HSE predicts that BaBeSiO4 in P31c has a calculated band gap of 6.39 eV.